Ge4Se3S (Pmn21) by hybrid DFT (HSE06) → cell volume (16 atoms) 365.3 Å³, volume per atom 22.83 Å³